Simulation summary

Within r2SCAN+rVV10, LiClO4 (space group P21/m) is found to have a magnetic moment of 0.00 μB per formula unit.